Calculated properties

ordered W<sub>0.5</sub>Mo<sub>0.5</sub>O<sub>3</sub> in P2<sub>1</sub>/c, no. 14 by r2SCAN shifted to the HSE06 gap → calculated absorption edge offset above E<sub>g</sub> 0.34 eV, direct-transition absorption onset at α = 10 × 10⁴ cm⁻¹ 2.46 eV, α<sub>direct</sub> at λ = 589 nm 1.7 per μm, ideal solar cell efficiency η (thickness L = 0.5 μm, direct absorption) 18.7 %
C<sub>19</sub>H<sub>16</sub>FeOS in P1, no. 1 by r2SCAN+rVV10 → E above hull 226 meV/atom, cohesive energy 5.13 eV atom⁻¹, ρ<sub>calc</sub> 1.62 g cm⁻³
MnAu<sub>5</sub> in Cmmm, no. 65 by r2SCAN → average volume per atom 17.2 Å^3/atom
Ag<sub>2</sub>UO<sub>2</sub>(PO<sub>4</sub>)<sub>2</sub> in C2/m, no. 12 by r2SCAN → mean Ag spin moment together with the spin it induces in its surroundings 0.90 μ_B
Ba2Ga2Al in C2/m by r2SCAN → (ρλ)_max (worst transport axis) 55.6 ×10⁻¹⁶ Ω m²
junction between Cd<sub>0.1875</sub>Mg<sub>0.8125</sub>S and Zn<sub>0.875</sub>Cd<sub>0.125</sub>Se grown on GaAs(001) by HSE06 + spin-orbit coupling → CBO (second layer − the first layer) -0.339 eV, VBO (first layer − the second layer) -1.411 eV, calculated energy gap of the first layer 3.889 eV, calculated energy gap of the second layer 2.139 eV
SnSSe in P63mc, sheet, 1 layer by LDA → energy of cleavage 0.21 J/m²
LaYIn<sub>3</sub> in Cmcm, no. 63 by r2SCAN → elastic constant C<sub>11</sub> 53.5 GPa, elastic constant C<sub>12</sub> 43.3 GPa, elastic constant C<sub>13</sub> 51.3 GPa, elastic constant C<sub>22</sub> 123 GPa, elastic constant C<sub>23</sub> 31.8 GPa, elastic constant C<sub>33</sub> 114 GPa